First-principles data

## MgBeO2 [P3m1]
r2SCAN+U results
total magnetic moment: 0.00 μB per formula unit

## Sr2Ni10H [Cmmm]
r²SCAN results
total magnetic moment: 4.57 μB per formula unit

## HgBe7Te8 [P3m1]
r2SCAN+rVV10 results
total magnetic moment: 0.00 μB per formula unit

## Co2NbGe [Fm-3m]
r²SCAN results
total magnetic moment: 2.97 μB per formula unit

## HMnOI [Pmc21]
r2SCAN+rVV10 results
total magnetic moment: 0.00 μB per formula unit

## SrPbP2Se6 [P-1]
r2SCAN+rVV10 results
total magnetic moment: 0.00 μB per formula unit

## CaCr(PO4)2 [C2/m]
r²SCAN results
total magnetic moment: 0.00 μB per formula unit

## MnCrGeO6 [Pm]
r2SCAN+U results
remark: the magnetic order is undecided
total magnetic moment: 0.00 μB per formula unit